Calculated properties

PBEsol predicts that ScBS<sub>3</sub> (space group R-3c) has a unit cell volume (hexagonal axes) of 562.0 Å³ and a number of formula units Z of 6.

OFR2 gives Hf<sub>2</sub>TaNbC<sub>4</sub> (space group P2/m) a unit cell volume of 93.36 Å³ and a number of formula units Z of 1.

r²SCAN+rVV10 predicts that CaTaO3 (space group Imma) has a unit cell volume (Z = 4) of 244.5 Å³ and a volume per atom of 12.22 Å³.

r²SCAN+U predicts that CoV<sub>3</sub>O<sub>8</sub> (space group Iba2) has a unit cell volume of 1185 Å³ and a number of formula units Z of 8.

PBE+D3(BJ) predicts that Ga2SeS (space group R3m) has a unit cell volume (hexagonal axes) of 275.1 Å³, a number of formula units Z of 3 and a volume per atom of 22.92 Å³.

r²SCAN+SOC gives ZrTa<sub>2</sub>Ru (space group P4mm) a unit cell volume of 71.10 Å³ and a number of formula units Z of 1.

r2SCAN predicts that KAg<sub>2</sub>VO<sub>4</sub> (space group I-42m) has a unit cell volume of 242.9 Å³ and a number of formula units Z of 2.

r²SCAN0 gives Li<sub>2</sub>Pd<sub>3</sub>B (space group P4<sub>3</sub>32) a unit cell volume of 307.0 Å³ and a number of atoms in the cell of 24.

PBEsol gives Hg2Mg5S6Te (space group R3m) a unit cell volume (hexagonal axes, Z = 3) of 1038 Å³.

r2SCAN predicts that Sc2PdZn16 (space group R3m) has a unit cell volume (hexagonal axes) of 849.3 Å³ and a number of formula units Z of 3.

r²SCAN+rVV10 predicts that Ga<sub>2</sub>SeS<sub>2</sub> (space group P-3m1) has a unit cell volume (10 atoms) of 214.6 Å³.

r²SCAN+U gives In<sub>2</sub>PuCl<sub>6</sub> (space group P2<sub>1</sub>/c) a unit cell volume (18 atoms) of 594.4 Å³.

PET-OMat-S (machine-learned potential) predicts that Ir2NiPt2 (space group R-3m) has a unit cell volume (hexagonal axes, 15 atoms) of 214.9 Å³.

HSE06 gives CuHf<sub>2</sub>N<sub>3</sub> (space group Cmcm) a unit cell volume of 330.0 Å³ and a number of formula units Z of 4.

r2SCAN gives Fe3Pt4Cu (space group P4/mmm) a unit cell volume (Z = 1) of 110.3 Å³.

optB88-vdW predicts that half-Heusler TiPtGe (space group F-43m) has a unit cell volume (Z = 4) of 216.6 Å³ and a volume per atom of 18.05 Å³.

r2SCAN predicts that TaRh3Si (space group Pnma) has a unit cell volume (Z = 4) of 280.4 Å³.

vdW-DF3-opt1 predicts that AuAs<sub>3</sub>O<sub>8</sub> (space group C2/m) has a unit cell volume of 342.1 Å³ and a number of formula units Z of 2.

r²SCAN+rVV10 gives Na<sub>3</sub>LaHo<sub>2</sub>Se<sub>6</sub> (space group C2/m) a unit cell volume of 620.9 Å³ and a number of formula units Z of 2.

r²SCAN+D3(BJ) predicts that TaNS (space group R-3m) has a unit cell volume (hexagonal axes, Z = 6) of 277.5 Å³.

PBE gives ordered Cd<sub>0.2</sub>Zn<sub>0.8</sub>O (space group R3m) a unit cell volume (hexagonal axes) of 396.9 Å³ and a number of atoms in the cell of 30.

SevenNet-0 (machine-learned potential) gives TiSnO<sub>4</sub> (space group P2<sub>1</sub>2<sub>1</sub>2<sub>1</sub>) a unit cell volume (Z = 4) of 292.1 Å³.

r2SCAN gives tetragonal Ir4PrB4 (space group P42/n) a unit cell volume of 234.2 Å³, a number of atoms in the cell of 18 and a volume per atom of 13.01 Å³.

r²SCAN+rVV10 predicts that Lu<sub>5</sub>Sn<sub>3</sub> (space group P6<sub>3</sub>/mcm) has a unit cell volume of 412.5 Å³, a number of atoms in the cell of 16 and a volume per atom of 25.78 Å³.

PBEsol predicts that La<sub>2</sub>O<sub>2</sub>Se (space group P-3m1) has a unit cell volume of 100.6 Å³ and a number of formula units Z of 1.

r2SCAN gives BiMgS<sub>2</sub>Br (space group C2/m) a unit cell volume (Z = 4) of 481.6 Å³.

PET-OMat-S (machine-learned potential) predicts that Mn<sub>5</sub>Co (space group Amm2) has a unit cell volume of 126.7 Å³ and a number of formula units Z of 2.

PET-OMat-S+D3(BJ) (machine-learned potential) gives 10H-PbI<sub>2</sub> a unit cell volume (Z = 5) of 627.4 Å³.

SOGGA predicts that Hg<sub>3</sub>Ag (space group Cmmm) has a unit cell volume of 164.8 Å³ and a number of formula units Z of 2.

r2SCAN gives Ba<sub>6</sub>NiAu (space group P-31c) a unit cell volume of 816.2 Å³ and a number of atoms in the cell of 16.

rev-vdW-DF2 predicts that FeC<sub>6</sub>Ge<sub>2</sub>N<sub>6</sub> (space group P-3) (remark: doubtful: the cell's symmetry or starting geometry may have kept it from a lower structure) has a unit cell volume of 240.0 Å³, a number of formula units Z of 1 and a volume per atom of 16.00 Å³.

SOGGA predicts that HfZrSnC (space group P63mc) has a unit cell volume of 137.0 Å³ and a number of formula units Z of 2.